Computed values

crystal & symmetry & method & result \\
\hline
hcp Co & P6$_{3}$/mmc & PBE & unit cell volume (2 atoms) 21.65 Å³ \\
Li2SiTeO6 & C2 & r2SCAN & unit cell volume 202.8 Å³; number of atoms in the cell 20 \\
V$_{2}$O$_{3}$ & C2/c & r2SCAN+U & volume of the unit cell 202.8 Å³; number of formula units Z 4; volume per atom 10.14 Å³ \\
Hf$_{4}$ZrC$_{2}$N$_{3}$ & C2/m & PBEsol & unit cell volume (20 atoms) 237.0 Å³; volume per atom 11.85 Å³ \\
AlB$_{3}$P$_{4}$ & P$\bar{4}$3m & LAK & volume of the conventional unit cell 112.2 Å³; number of formula units Z 1; volume per atom 14.02 Å³ \\
GeSiO$_{4}$ & Cmmm & r2SCAN & cell volume V 102.3 Å³; number of atoms in the cell 12 \\
KMgPuBr$_{6}$ & P$\bar{3}$1c & r2SCAN+U & volume of the unit cell (18 atoms) 641.5 Å³ \\
RbPd$_{2}$ & Fd$\bar{3}$m & r2SCAN+rVV10 & cell volume 497.0 Å³; number of formula units Z 8; volume per atom 20.71 Å³ \\
Mg$_{2}$GeO$_{4}$ & C2/m & MACE-MPA-0+D3(BJ) (machine-learned potential) & unit-cell volume 140.4 Å³; number of atoms in the cell 14; volume per atom 10.03 Å³ \\
CsGaCr$_{2}$O$_{8}$ & P$\bar{3}$m1 & r2SCAN & conventional cell volume (Z = 1) 205.1 Å³ \\
La$_{2}$O$_{2}$Te & I4/mmm & PBE & volume of the conventional unit cell 226.1 Å³; number of formula units Z 2 \\
Mg$_{2}$PtRhCu$_{4}$ & I4/mmm & rMS-RPBEl & cell volume 215.9 Å³; number of formula units Z 2 \\
BaPt2Al4Sn & P4mm & r2SCAN & cell volume (Z = 1) 167.8 Å³ \\
La$_{3}$Pd$_{12}$ThS$_{16}$ & Fm$\bar{3}$ & r2SCAN & cell volume V 2474 Å³; number of formula units Z 4 \\
Rb2PoCl6 & Fm-3m & r2SCAN & unit cell volume 1130 Å³; number of formula units Z 4 \\
RhCu$_{5}$ & R32 & r2SCAN & volume of the conventional unit cell (hexagonal axes) 215.3 Å³; number of atoms in the cell 18 \\
Ge$_{3}$BiGaTe$_{6}$ & R3m & r2SCAN+rVV10 & cell volume (hexagonal axes) 944.3 Å³; number of formula units Z 3 \\
Ra4TeSeF4 & Cmmm & SOGGA & volume of the conventional unit cell 532.2 Å³; number of formula units Z 2 \\
Hf$_{2}$NSe & R3m & TM & cell volume (hexagonal axes, 12 atoms) 180.6 Å³ \\
FePt$_{2}$Ni & P4/mmm & PET-OMat-S (machine-learned potential) & unit cell volume (4 atoms) 54.68 Å³ \\
PdCrTe3 & R-3 & r2SCAN & volume of the conventional unit cell (hexagonal axes) 747.3 Å³; number of atoms in the cell 30 \\
Sr3InN3 & P63/m & r2SCAN & unit cell volume 286.0 Å³; number of formula units Z 2 \\
CaAu$_{2}$Ga & Pnma & r2SCAN & cell volume V (16 atoms) 325.1 Å³ \\
ordered HgIn$_{0.5}$Al$_{0.5}$Br$_2$ & Cm & r2SCAN & unit cell volume 554.8 Å³; number of atoms in the cell 16 \\